DFT results

1. PtS2 monolayer in contact with In(101): r2SCAN+rVV10 unrelaxed work of adhesion 0.566 J m⁻², interlayer distance 2.83 Å, WF of the contact 3.90 eV, change in E_vac after adding the 2D layer 1.02 eV
2. WSi2N4 monolayer in contact with AuIn2(111): r2SCAN+rVV10 unrelaxed work of adhesion 0.293 J m⁻², interlayer distance 3.33 Å, WF of the contact 4.12 eV, change in E_vac after adding the 2D layer -0.405 eV
3. monolayer SnS2 on Os(0001): r2SCAN+rVV10 (remark: the sheet didn't stay whole) unrelaxed work of adhesion 7.068 J m⁻², interlayer distance 1.716 Å, WF of the contact 5.406 eV, change in E_vac after adding the 2D layer 0.294 eV
4. WS2 monolayer in contact with Pt(110): r2SCAN+rVV10 unrelaxed work of adhesion 1.65 J m⁻², interlayer distance 2.19 Å, WF of the contact 5.41 eV, change in E_vac after adding the 2D layer -0.625 eV
5. MoTe2 monolayer in contact with Mo(110): r2SCAN+rVV10 unrelaxed work of adhesion 1.59 J m⁻², interlayer distance 2.62 Å, WF of the contact 4.77 eV, change in E_vac after adding the 2D layer -0.525 eV
6. MoS2 monolayer in contact with Mo(100): r2SCAN+rVV10 (remark: the sheet didn't stay whole) unrelaxed work of adhesion 2.45 J m⁻², interlayer distance 1.96 Å, WF of the contact 3.90 eV, change in E_vac after adding the 2D layer 0.921 eV
7. monolayer GaS on Ir(100): r2SCAN+rVV10 (remark: the sheet didn't stay whole) unrelaxed work of adhesion 1.971 J m⁻², interlayer distance 2.172 Å, WF of the contact 5.746 eV, change in E_vac after adding the 2D layer -1.139 eV
8. HfSe2 monolayer in contact with Tl(0001): r2SCAN+rVV10 unrelaxed work of adhesion 0.536 J m⁻², interlayer distance 3.01 Å, WF of the contact 3.58 eV, change in E_vac after adding the 2D layer 1.27 eV
9. antimonene monolayer in contact with Ti2CCl2: r2SCAN+rVV10 unrelaxed work of adhesion 0.212 J m⁻², interlayer distance 3.637 Å, WF of the contact 4.374 eV, change in E_vac after adding the 2D layer 0.078 eV
10. arsenene monolayer in contact with Mg(0001): r2SCAN+rVV10 unrelaxed work of adhesion 0.433 J m⁻², interlayer distance 2.59 Å, WF of the contact 3.80 eV, change in E_vac after adding the 2D layer 0.394 eV
11. GaSe monolayer in contact with RuAl(110): r2SCAN+rVV10 unrelaxed work of adhesion 0.980 J m⁻², interlayer distance 2.54 Å, WF of the contact 4.87 eV, change in E_vac after adding the 2D layer -0.558 eV
12. monolayer SnSe on Ca2N: r2SCAN+rVV10 (remark: the sheet didn't stay whole) unrelaxed work of adhesion 2.35 J m⁻², WF of the contact 3.62 eV, change in E_vac after adding the 2D layer 0.561 eV
13. PtSe2 monolayer in contact with W(100): r2SCAN+rVV10 (remark: the sheet didn't stay whole) unrelaxed work of adhesion 5.02 J m⁻², interlayer distance 1.81 Å, WF of the contact 4.22 eV, change in E_vac after adding the 2D layer 0.782 eV
14. SnS2 monolayer in contact with graphite: r2SCAN+rVV10 unrelaxed work of adhesion 0.296 J m⁻², interlayer distance 3.395 Å, WF of the contact 4.414 eV, change in E_vac after adding the 2D layer 0.783 eV
15. SnO monolayer in contact with Ru(0001): r2SCAN+rVV10 unrelaxed work of adhesion 1.99 J m⁻², interlayer distance 2.41 Å, WF of the contact 5.17 eV, change in E_vac after adding the 2D layer -1.23 eV
16. InSe monolayer in contact with Ga(010): r2SCAN+rVV10 unrelaxed work of adhesion 0.408 J m⁻², interlayer distance 2.793 Å, WF of the contact 4.718 eV, change in E_vac after adding the 2D layer -0.322 eV
17. monolayer MoSi2N4 on Bi(0001): r2SCAN+rVV10 unrelaxed work of adhesion 0.249 J m⁻², interlayer distance 3.55 Å, WF of the contact 3.91 eV, change in E_vac after adding the 2D layer -0.218 eV
18. monolayer WSSe (S side down) on IrO2(110): r2SCAN+rVV10 unrelaxed work of adhesion 0.652 J m⁻², interlayer distance 2.059 Å, WF of the contact 6.057 eV, change in E_vac after adding the 2D layer -1.473 eV
19. arsenene monolayer in contact with Cu(100): r2SCAN+rVV10 unrelaxed work of adhesion 1.290 J m⁻², interlayer distance 2.231 Å, WF of the contact 4.676 eV, change in E_vac after adding the 2D layer -0.295 eV
20. WS2 monolayer in contact with Ag(111): r2SCAN+rVV10 unrelaxed work of adhesion 0.635 J m⁻², interlayer distance 2.759 Å, WF of the contact 4.582 eV, change in E_vac after adding the 2D layer -0.313 eV
21. monolayer ZrSe3 on Mg(10-10): r2SCAN+rVV10 (remark: the sheet didn't stay whole) unrelaxed work of adhesion 1.347 J m⁻², interlayer distance 2.236 Å, WF of the contact 3.759 eV, change in E_vac after adding the 2D layer 1.234 eV
22. Sb2Te3 monolayer in contact with VSe2: r2SCAN+rVV10 unrelaxed work of adhesion 0.290 J m⁻², interlayer distance 3.42 Å, WF of the contact 5.23 eV, change in E_vac after adding the 2D layer -0.366 eV
23. α-In2Se3 monolayer (octahedral In down) in contact with 1T-TaSe2: r2SCAN+rVV10 unrelaxed work of adhesion 0.276 J m⁻², interlayer distance 3.367 Å, WF of the contact 4.833 eV, change in E_vac after adding the 2D layer -0.856 eV
24. GaTe monolayer in contact with Ir(111): r2SCAN+rVV10 unrelaxed work of adhesion 1.168 J m⁻², interlayer distance 2.499 Å, WF of the contact 5.632 eV, change in E_vac after adding the 2D layer -1.303 eV